| Crystal | Space group | Case | Theory | Remark | Result |
|---|---|---|---|---|---|
| SrP2Se6 | Cmmm, No. 65 | - | r2SCAN | - | magnetic moment per atom 0.00 μB per atom |
| petzite Ag3AuTe2 | - | - | r2SCAN | - | mean vibrational wavenumber of the Ag sublattice 66 1/cm; mean vibrational wavenumber of the Au sublattice 66 1/cm; mean vibrational wavenumber of the Te sublattice 97 1/cm |
| LaMgZn4 | P6/mmm | - | r2SCAN | - | main component Vzz of the EFG tensor at La -3.45 ×10²¹ V/m²; EFG asymmetry parameter η at the La site 0.00; La quadrupolar coupling constant CQ (absolute value) 17.2 MHz; highest NQR transition frequency for La 3.68 MHz; main component Vzz of the EFG tensor at Mg -0.32 ×10²¹ V/m²; EFG asymmetry parameter η at the Mg site 0.00 |
| Ca3Ag2Sn | P4/mmm, No. 123 | - | r2SCAN | - | spectral reflectance R(λ) at 450 nm 45 %; spectral reflectance R(λ) at 550 nm 60 %; spectral reflectance R(λ) at 633 nm 68 %; spectral reflectance R(λ) at 650 nm 68 % |
| β-gallium(III) oxide | C2/m, No. 12 | lithium–nitrogen defect pair (LiGa–NO) | HSE06 | - | metastable E(3+/4+) - E_VBM 0.54 eV; metastable E_CBM - E(3+/4+) 3.64 eV; metastable E(1-/0) - E_VBM 2.69 eV; metastable E_CBM - E(1-/0) 1.50 eV; metastable E(2-/1-) - E_VBM 2.49 eV; metastable E_CBM - E(2-/1-) 1.69 eV |
| In2CoSn | P63/mmc, No. 194 | - | PBEsol | doubtful: the cell is unstable against strain in DFT | c11 38.80 GPa; c12 152.6 GPa; c13 59.56 GPa; c33 86.31 GPa; c44 12.84 GPa |
| NaLi2AsO4 | Pmn21, No. 31 | calculated at 600 K | r2SCAN | - | lattice thermal conductivity 2.9 W/(m·K); isotopically pure lattice thermal conductivity 2.9 W/(m·K); lattice thermal conductivity at a grain size of 100 nm 2.5 W/(m·K); lattice contribution to the thermal diffusivity 0.88 mm²/s; isochoric heat capacity Cv 3.31 MJ/(m³ K); anharmonic phonon line width in % of frequency (heat-capacity-weighted average) 5.8 |
| LaAs2 | P21/c | holes | HSE06 with spin–orbit coupling | - | Seebeck coefficient S at T = 300 K and doping concentration 1e+18 cm⁻³ 459 uV/K; Seebeck coefficient S at T = 300 K and doping concentration 1e+19 cm⁻³ 266 uV/K; Seebeck coefficient S at T = 300 K and doping concentration 1e+20 cm⁻³ 98 uV/K; Seebeck coefficient S at T = 300 K and doping concentration 1e+21 cm⁻³ 31 uV/K |
| rhombohedral lithium indium phosphate | - | hole carriers | HSE06 with spin–orbit coupling | The holes are so heavy that they may hop rather than move in bands, which the calculation assumes | Seebeck coefficient S at T = 900 K and doping concentration 1e+18 cm⁻³ 848 uV/K; Seebeck coefficient S at T = 900 K and doping concentration 1e+19 cm⁻³ 650 uV/K; Seebeck coefficient S at T = 900 K and doping concentration 1e+20 cm⁻³ 452 uV/K; Seebeck coefficient S at T = 900 K and doping concentration 1e+21 cm⁻³ 254 uV/K |
| antimony(V) oxide (Sb2O5) | C2/c, No. 15 | calculated at 600 K | r2SCAN | - | 50% quantile of the κL-weighted phonon frequency distribution for a 100 nm grain size 92 1/cm; 90% quantile of the κL-weighted phonon frequency distribution for a 100 nm grain size 252 1/cm |
| TaNbPt | P4/nmm, No. 129 | - | SevenNet-l3i5 (machine-learned potential) | - | VRH shear modulus G 42.36 GPa; VRH-averaged elastic modulus E 118.3 GPa; c11 228.2 GPa; c12 171.5 GPa; c13 166.9 GPa; c33 243.0 GPa |
| Mn8V3CrIr4 | Pm-3m, No. 221 | - | r2SCAN | doubtful | mass per unit volume 10.56 g/cm^3; average nearest-neighbour interatomic distance 2.615 Å; length of lattice vector a 6.058 Å; mean bond length between the Mn site and its 8 nearest neighbours 2.623 Å |